- Pt3Ba2Li14 [R32, #155]: r2SCAN density 4.22 g/cm³, cohesive energy 2.53 eV/atom, states at Fermi level 0.33 per eV per atom